{"compound": "tetragonal ordered Na₀.₅Li₀.₅Cl", "space_group": "P4/mmm, tetragonal", "method": "r²SCAN", "calculated E_g^dir [eV]": 6.40}
{"compound": "orthorhombic CsCrBr₂Cl", "space_group": "Pbcn, orthorhombic", "method": "r²SCAN+rVV10", "calculated E_g^dir [eV]": 0.98}
{"compound": "rhombohedral NiMnI₄", "space_group": "R3̄m, rhombohedral", "method": "HSE", "calculated E_g^dir [eV]": 2.39}
{"compound": "tetragonal Sr₂(PO₄)F", "space_group": "I4̄2d, tetragonal", "method": "HSE", "calculated E_g^dir [eV]": 6.77}
{"compound": "trigonal HfOF₂ (hafnium oxydifluoride)", "space_group": "P3₁21, trigonal", "method": "HSE", "calculated E_g^dir [eV]": 7.03}
{"compound": "beta-tellurium monoiodide", "space_group": "C2/m, monoclinic", "method": "HSE", "calculated E_g^dir [eV]": 1.40, "lab value": "TeI (α, P-1): band gap = 1.32 eV (single crystal, 300 K, direct, optical absorption)"}
{"compound": "Cd2SnO4", "space_group": "Pbam", "method": "HSE", "calculated E_g^dir [eV]": 2.10}
{"compound": "monoclinic Rb₂Mn₃O₄", "space_group": "C2/c, monoclinic", "method": "r²SCAN", "calculated E_g^dir [eV]": 1.20}
{"compound": "rhombohedral Li₂Ca₂O₃", "space_group": "R3̄m, rhombohedral", "method": "r²SCAN", "calculated E_g^dir [eV]": 4.82}
{"compound": "hexagonal KLiTe", "space_group": "P6₃/mmc, hexagonal", "method": "r²SCAN+rVV10", "calculated E_g^dir [eV]": 3.00}
{"compound": "rhombohedral WS₂ (tungsten disulphide)", "space_group": "R3m, rhombohedral", "method": "GGA-PBE", "calculated E_g^dir [eV]": 1.81, "lab value": "WS2 (phase not stated): smallest direct gap = 1.93 eV (single crystal, 5 K, exciton transition at K point, optical absorption)"}
{"compound": "monoclinic (POCl₃)(Cl₂)", "space_group": "P2₁/m, monoclinic", "method": "r²SCAN+D4", "calculated E_g^dir [eV]": 3.36}